First-principles data

Calculations on c-silicon with GFN1-xTB (tight binding) yield a cell volume of 175.9 Å³, a number of atoms in the cell of 8 and a volume per atom of 21.98 Å³.
Calculations on Ba2NI (R-3m) with r²SCAN+rVV10 yield a conventional cell volume (hexagonal axes, Z = 3) of 375.5 Å³.
With HSE, we obtain for SrCaPb₂TeSeS₂ (Pm, monoclinic) a unit cell volume of 233.7 Å³ and a number of atoms in the cell of 8.
Calculations on LaNi₄Zn₈ (I4/mmm, tetragonal) with r²SCAN yield a unit-cell volume (Z = 2) of 370.5 Å³.
With LDA, we obtain for Al5As2P3 (R3m) a unit cell volume (hexagonal axes) of 627.1 Å³ and a number of atoms in the cell of 30.
With r²SCAN, we obtain for LiSrH₂Cl (P4mm, tetragonal) a unit cell volume of 88.05 Å³ and a number of atoms in the cell of 5.
Calculations on WPd₃Rh₅ (Imm2, orthorhombic) with r²SCAN yield a cell volume (Z = 2) of 256.1 Å³.
Calculations on CaBi₂F₈ (I4/mmm, tetragonal) with r²SCAN yield a volume of the conventional unit cell of 346.1 Å³ and a number of formula units Z of 2.
With PET-MAD-S 1.6 (machine-learned potential), we obtain for LiCu2BiS4 (I-42m) a volume of the unit cell (Z = 2) of 335.8 Å³ and a volume per atom of 20.99 Å³.
With HSEsol, we obtain for WPt3Zn2 (P4/mmm) a unit-cell volume of 85.49 Å³ and a number of formula units Z of 1.
Calculations on SbSiSe₄ (P1̄, triclinic) with r²SCAN+rVV10 yield a volume of the conventional unit cell (72 atoms) of 2097 Å³.
With r²SCAN, we obtain for Ge₂Te₃ (C2/m, monoclinic) a volume of the conventional unit cell of 778.4 Å³, a number of formula units Z of 4 and a volume per atom of 38.92 Å³.